RbCuUSe3 (space group Cmcm, #63) / r2SCAN+rVV10 / m*_h,∥c: 2.8 m₀ / hole effective mass along the a axis: 4.9 m₀ / hole mass along the b-axis: 30 m₀
KNaSmNbO5 (space group P4/nmm, #129) / r²SCAN / in-plane (ab) hole effective mass: 1.1 m₀